Simulation summary

Within r²SCAN, intermetallic Pt$_2$HfAl [P6$_3$/mmc] is found to have a formation energy of -1.23 eV per atom.

the cesium cobalt tantalum selenide CsCo$_2$TaSe$_6$ [P-31m] was studied in r²SCAN, where its formation energy equals -0.71 eV per atom.